r2SCAN+rVV10 gives amorphous Si53Mg47 oxynitride with 43% N (remark: a learned potential made the glass) a density of 2.87 g/cc.
r2SCAN+U gives Sr2CrMoO6 (P21/c, No. 14) a density of 5.77 g/cc.
r2SCAN gives Pb2Hf2ZrN3 (I4/mmm, No. 139) a density of 10.86 g/cc and a D(E_F) of 0.43 per eV per atom.
r2SCAN gives LaSe2F (C2/m, No. 12) a density of 5.72 g/cc.
r2SCAN gives Pd5Ru (Cmmm, No. 65) a density of 11.91 g/cc, a mean nearest-neighbour (NN) spacing of 2.718 angstrom, a lattice constant a of 3.896 angstrom, a unit-cell parameter b of 11.70 angstrom, a c lattice constant of 3.871 angstrom and an average distance between Pd and its 12 nearest neighbours of 2.754 angstrom.
r2SCAN gives K2ZnSn (Cmcm, No. 63) a density of 3.07 g/cc, an E_compound − E_competing phases of -24 meV per atom and a cohesive energy E_c of 1.85 eV atom⁻¹.
r2SCAN+U+rVV10 predicts that TiO(NO2)(NO3) (P-1, No. 2) has a density of 2.44 g/cc and an E_compound − E_competing phases of 149 meV per atom.
r2SCAN predicts that V3Ga2C (P4132, No. 213) has a density of 7.02 g/cc, an E_compound − E_competing phases of 27 meV per atom, a cohesive energy E_c of 5.02 eV atom⁻¹ and a D(E_F) of 0.46 per eV per atom.
r2SCAN+rVV10 predicts that Na2(BH4)Cl (I41/a, No. 88) has a density of 1.69 g/cc, an E_compound − E_competing phases of -1 meV per atom and a cohesive energy E_c of 3.23 eV atom⁻¹.
r2SCAN+U predicts that YNiO(BO3) (P21/c, No. 14) has a density of 4.74 g/cc and an E_compound − E_competing phases of 88 meV per atom.
r2SCAN gives Ti2NbMo (Fm-3m, No. 225) a density of 7.18 g/cc, an E_compound − E_competing phases of 136 meV per atom, a cohesive energy E_c of 5.29 eV atom⁻¹ and a D(E_F) of 1.91 per eV per atom.
r2SCAN gives NbV3Au2 (P-1) a density of 11.45 g/cc, a mean nearest-neighbour (NN) spacing of 2.589 angstrom, a lattice constant a of 5.004 angstrom, a unit-cell parameter b of 6.501 angstrom, a c lattice constant of 6.838 angstrom and an average distance between V and its 10 nearest neighbours of 2.704 angstrom.
r2SCAN gives RbTiCdAs2 (Pmmn) a density of 4.78 g/cc, an E_compound − E_competing phases of 84 meV per atom and a cohesive energy E_c of 3.11 eV atom⁻¹.
r2SCAN gives InB (P-1, No. 2) a density of 5.95 g/cc, a cohesive energy E_c of 4.25 eV atom⁻¹ and a D(E_F) of 0.22 per eV per atom.
PBEsol gives BaCoRh4P2 (Immm, No. 71) a density of 9.096 g/cc, a mean nearest-neighbour (NN) spacing of 2.376 angstrom, a lattice constant a of 3.812 angstrom, a unit-cell parameter b of 6.775 angstrom, a c lattice constant of 9.470 angstrom and an average of the 24 shortest interatomic distances from the Ba site of 3.448 angstrom.
r2SCAN gives Hf2NiGe2PS (P4/nmm) a density of 9.30 g/cc, an E_compound − E_competing phases of 47 meV per atom, a cohesive energy E_c of 5.47 eV atom⁻¹ and a D(E_F) of 0.37 per eV per atom.
r2SCAN predicts that CuAu5Al4 (Immm, No. 71) has a density of 11.5 g/cc.
r2SCAN predicts that Ca2SnGeN4 (Pmn21, No. 31) has a density of 4.48 g/cc, an E_compound − E_competing phases of 96 meV per atom and a cohesive energy E_c of 4.42 eV atom⁻¹.
r2SCAN gives Nb4SiS4 (I4/mcm, No. 140) a density of 3.48 g/cc, an E_compound − E_competing phases of 108 meV per atom, a cohesive energy E_c of 5.76 eV atom⁻¹ and a D(E_F) of 0.07 per eV per atom.
r2SCAN+rVV10 gives Pb2F3 (Im-3m, No. 229) a density of 8.32 g/cc, an E_compound − E_competing phases of 206 meV per atom, a cohesive energy E_c of 3.90 eV atom⁻¹ and a D(E_F) of 0.19 per eV per atom.
PBEsol predicts that hexagonal OsB has a density of 16.35 g/cc, an E_compound − E_competing phases of -10 meV per atom and a D(E_F) of 0.27 per eV per atom.
r2SCAN+rVV10 gives Ba2Bi2O5 (P21/c, No. 14) a density of 7.79 g/cc, an E_compound − E_competing phases of -37 meV per atom and a cohesive energy E_c of 4.80 eV atom⁻¹.
a learned potential predicts that Si0.68Sc0.26Ta0.06O1.222N0.452 glass has a density of 3.246 g/cc, an atomic density of 77.426 atoms/nm³ and an average cation coordination number of 4.501.
r2SCAN+U predicts that AgCuMnF6 (P42nm, No. 102) has a density of 4.90 g/cc.